1. Au4 Hf1 (P2$_{1}$/m): PBEsol, harmonic S$_{vib}$ (298 K, PBEsol) 224.0 J/(mol K), lowest cell-doubling zone-boundary phonon frequency from PBEsol (imaginary frequencies given as negative) 27 cm^-1, highest Γ-point phonon frequency without LO-TO splitting (PBEsol) 152 cm^-1, average phonon frequency (PBEsol) 100 cm^-1, harmonic ZPVE at the GGA-PBEsol level 18.7 meV atom⁻¹, top-to-bottom frequency ratio of the lowest-lying gap in the PBEsol phonon spectrum (1 when there is no gap) 1
2. Au4 Er1 (I4/m): PBEsol, harmonic S$_{vib}$ (298 K, PBEsol) 235.0 J/(mol K), lowest cell-doubling zone-boundary phonon frequency from PBEsol (imaginary frequencies given as negative) 41 cm^-1, highest Γ-point phonon frequency without LO-TO splitting (PBEsol) 140 cm^-1, average phonon frequency (PBEsol) 92 cm^-1, harmonic ZPVE at the GGA-PBEsol level 17.1 meV atom⁻¹, top-to-bottom frequency ratio of the lowest-lying gap in the PBEsol phonon spectrum (1 when there is no gap) 1